Calculated properties

Co4Cu5Ni [P2/m], on the lattice of Co4Pt5Ni by PBEsol+DMFT -> electronic specific-heat coefficient γ 220.5 mJ/(mol K²)
Mo2Ni3Pt3 [R-3m], 2 + 2 superlattice by PBEsol+DMFT -> electronic specific-heat coefficient γ 39.096 mJ/(mol K²)
Ca1 Ru1 Sr1 [C2/m] by r2SCAN+rVV10 -> energy above hull (E_hull) 107 meV/atom, E_coh per atom 3.51 eV atom⁻¹, total density of states (TDOS) at E_F 0.76 per eV per atom, bare linear specific-heat coefficient γ_b 5.37 mJ/(mol K²), mass density 3.76 g cm⁻³
triclinic Ca2P2O7·2H2O by r²SCAN -> lattice vibrational entropy at 50 K 14 J/(mol K), lattice vibrational entropy at 100 K 60 J/(mol K), lattice vibrational entropy at 200 K 162 J/(mol K), lattice vibrational entropy at 298 K 248 J/(mol K), lattice vibrational entropy at 600 K 452 J/(mol K), lattice vibrational entropy at 1000 K 632 J/(mol K)
VFeBi [P63/mmc] by PBEsol+DMFT -> electronic specific-heat coefficient γ 27.813 mJ/(mol K²)
Cs3 La1 S6 Y2 [C2/m] by r2SCAN+rVV10 -> lattice vibrational entropy at 50 K 66 J/(mol K), lattice vibrational entropy at 100 K 172 J/(mol K), lattice vibrational entropy at 200 K 335 J/(mol K), lattice vibrational entropy at 298 K 445 J/(mol K), lattice vibrational entropy at 600 K 648 J/(mol K), lattice vibrational entropy at 1000 K 800 J/(mol K)
Ca5 Pd2 Sn1 [I4/mcm] by r²SCAN -> energy above hull (E_hull) 6 meV/atom, E_coh per atom 3.40 eV atom⁻¹, total density of states (TDOS) at E_F 0.57 per eV per atom, bare linear specific-heat coefficient γ_b 10.72 mJ/(mol K²), mass density 3.95 g cm⁻³, DFT+SOC formation energy -0.668 eV atom⁻¹
Co1 V1 [Pm-3m] by PBEsol+DMFT -> electronic specific-heat coefficient γ 26.20 mJ/(mol K²)